r²SCAN gives orthorhombic titanium palladium arsenide Ti2Pd8As (Immm) a Ti-site Vzz of -2.74 ×10²¹ V/m², a η of the EFG at Ti of 0.32, an absolute value of the nuclear quadrupole coupling constant of titanium of 16.3 MHz, a max. NQR freq. (Ti) of 3.46 MHz, an As-site Vzz of 9.32 ×10²¹ V/m² and a η of the EFG at As of 0.72. r²SCAN predicts that hexagonal YCuAl intermetallic (P-62m) has a phonon energy ħω below which 50% of the resistivity ρ(77 K) arises of 14 meV. PET-OMat-S (machine-learned potential) gives Cu2AlGaSe2Te2 (C2) a modulus of rigidity (Hill average) of 24.57 GPa, an E_Hill of 63.91 GPa, a highest Gamma-point phonon wavenumber of the calculated cell of 316.4 cm^-1, an excess enthalpy over a mechanical mixture of I212121 CuAlSeTe and I212121 CuGaSeTe of 0.160 meV/atom, a polycrystalline Poisson's ratio ν (Hill average) of 0.301 and a longitudinal wave velocity of the polycrystalline aggregate of 4.054 km/s. r2SCAN+rVV10 with HSE06 band edges gives In substituting for Sb in antimonselite (Sb2Se3) (site 4c at 0.36 0.25 0.96) (remark: further charges may be stable) a lattice reorganization energy λ (h⁺ capture, initial q = -2) of 0.32 eV, an average vibrational quantum for hole capture by a center of charge -2 of 12 meV and a Huang–Rhys factor S (lower bound, hole capture, q = -2) of 25.5.